ordered AlP0.5As0.5 (space group R-3m) by DFT-r2SCAN (remark: without LO-TO splitting) → top zone-centre optical mode 358 1/cm
Ba2Ge (space group Pnma), C on Ge's site by r2SCAN with HSE06 band edges (remark: further charges may be stable) → double donor level (+/2+) above E_v 0.03 eV, double donor level (+/2+) below E_c 0.28 eV
amorphous Se0.87Te0.07As0.06 by r2SCAN+rVV10 (remark: a learned potential made the glass) → average As Born effective charge Z* 1.63 e, average Se Born effective charge Z* -0.18 e, average Te Born effective charge Z* 0.86 e
orthorhombic CaZrO3 by DFT-PBE → isotropic modulus of rigidity 86.9 GPa, orientation-averaged Young's modulus 218 GPa, isotropic Poisson ratio ν 0.257, elastic stiffness c11 285 GPa, elastic stiffness c12 83.5 GPa, elastic stiffness c13 106 GPa; vs experiment: Young's modulus 180 GPa (ceramic)
RbAgTiF6 (space group P312), on the lattice of KAgTiF6 by DFT-HSE06 → calculated minimum vertical band gap 4.844 eV
Cs3Ce3ThTe8 (space group R-3m) by r2SCAN+rVV10 → energy above hull (E_hull) 10 meV/atom, cohesive energy E_c 4.40 eV per atom, crystal density 5.17 g/cm^3, spin-orbit-corrected formation energy per atom -1.612 eV per atom
cubic Ca2Ge, point defect Cr_Ca by r2SCAN with HSE06 band edges → double donor level (+/2+) above E_v 0.14 eV, double donor level (+/2+) below E_c 0.89 eV, donor level (0/+) above E_v 0.42 eV, donor level (0/+) below E_c 0.61 eV, acceptor level (-/0) above E_v 0.70 eV, acceptor level (-/0) below E_c 0.33 eV
Cs3In2PuBr9 (space group C2/m) by r2SCAN+rVV10 → magnetization M 0.00 μB/atom
intermetallic TaPd2Cu (space group P4/mmm) by PBEsol+DMFT → maximum long-time d-shell magnetic moment in the paramagnetic phase 0.010 μ_B, maximum short-time (τ = 0) d-shell moment 0.731 μ_B, QP mass enhancement 1.012
SrSn3S4 (space group Pm), F on S's site, site 1a at 0.92 0 0.74 by r2SCAN+rVV10 with HSE06 band edges → transition level (-/+) above E_v 0.80 eV, transition level (-/+) below E_c 0.28 eV
ScZrPSe (space group R3m) by DFT-r2SCAN → Sc 3d electron count per atom (filled states) 2.0, normalized first moment of the occupied Sc 3d projected density of states about E_F -2.84 eV, Zr 4d electron count per atom (filled states) 3.1, normalized first moment of the occupied Zr 4d projected density of states about E_F -3.42 eV, P 3p electron count per atom (filled states) 3.8, normalized first moment of the occupied P 3p projected density of states about E_F -4.04 eV
SrBiO2Br (space group Cmcm) by DFT-r2SCAN → energy above hull (E_hull) 0.0 meV/atom, cohesive energy E_c 4.36 eV per atom, crystal density 6.38 g/cm^3, spin-orbit-corrected formation energy per atom -2.058 eV per atom
Pt5ZnAl2 (space group Cmmm), (111) surface, slab: large by DFT-r2SCAN → E_ads(F) from r2SCAN -1.417 eV
CaPd3Si2 (calcium palladium silicide) (space group P6/mmm) by DFT-r2SCAN → g(E_F) 0.45 per eV per atom
Pu2Br2F3 (space group C2/m) by r2SCAN+U → largest magnetic moment from the spin density integrated over an atomic sphere 4.80 μ_B
Zr5Ge3O16 (space group C2), (021)-oriented surface by DFT-r2SCAN → surface energy 1.27 J m⁻²
Fe2OsCl8 (iron osmium chloride) (space group P1) by r2SCAN+U+rVV10 → E_f -0.91 eV per atom
MnV2S6 (manganese vanadium sulfide) (space group C2/m) by rev-vdW-DF2 → magnetization M 0.09 μB/atom
Ba2Ti5O9 (space group Pmm2) by r2SCAN+U → shortest Ti–O bond length 1.87 Å, shortest Ba–O bond length 2.82 Å
Sr3Au4Al2 (space group C2/m), (010) surface, 9.1 Å film by DFT-PBEsol → E_vac − E_F 3.29 eV
MgZn2IrO6 (magnesium zinc iridium oxide) (space group R3) by DFT-r2SCAN → m_h (∥ ab) 2.6 m0, m*_h,∥c 2.3 m0
C2H4O6P2Sn2 (space group P21/c), (11-1)-oriented surface, terminated by Sn (out of SnC) over O, O, a half-occupied layer of O, P, HO, Sn, H, H2PO2, C (out of SnC) and C by r2SCAN+rVV10 → filled surface-state position with respect to the VB maximum 0.24 eV, depth of empty surface states below the conduction band minimum 1.09 eV, isotropic surface stress f (tensile positive) 0.3 N/m
alpha-NaFeO2-type SrHfN2 (space group R-3m) by DFT-r2SCAN → mean atomic volume 14.3 Å^3/atom
Hf12N13 (hafnium nitride) (space group P31m) by DFT-r2SCAN → crystal density 12.89 g/cm^3, formation energy ΔE_cp relative to the most competing phases 17 meV/atom, cohesive energy E_c 7.44 eV per atom, total DOS at the Fermi energy 0.20 per eV per atom
KHTeOF4 (space group P21) by DFT-r2SCAN (remark: signs depend on the cell's orientation) → piezoelectric coefficient e14 -0.05 C/m2, piezoelectric coefficient e16 0.10 C/m2, piezoelectric coefficient e21 0.07 C/m2, piezoelectric coefficient e22 0.13 C/m2, piezoelectric coefficient e23 -0.20 C/m2, piezoelectric coefficient e25 -0.06 C/m2
ScGaO3 (scandium gallium oxide) (space group Pna21) by DFT-PBEsol → modulus of rigidity 66 GPa, modulus of elasticity 175 GPa
B1 NaBr, (100)-oriented surface, terminated by NaBr over NaBr by r2SCAN+rVV10 → isotropic surface stress f (tensile positive) 0.4 N/m
Sc3AsTe2 (space group C2/m) by DFT-r2SCAN → average Bader volume of Sc 12.1 Å^3, average Bader volume of As 31.8 Å^3, average Bader volume of Te 37.5 Å^3
Sc4CO (space group Imma) by DFT-r2SCAN → average imaginary part of the interband relative permittivity (800–2500 nm) 20
intermetallic SrIn2Ga2 (space group I4/mmm) by DFT-r2SCAN → perceptual lightness L* 79, a* (CIELAB colour) 4, colour coordinate b* -5, chroma C* 7
ordered Hg0.5Cd0.5Te (space group Pna21), (210)-oriented surface by r2SCAN+rVV10 → surface energy 0.27 J m⁻²
Nb2Fe5GeB2 (space group P4/mbm) by DFT-r2SCAN → average Bader volume of Nb 12.5 Å^3, average Bader volume of Fe 10.9 Å^3, average Bader volume of Ge 14.2 Å^3, average Bader volume of B 8.4 Å^3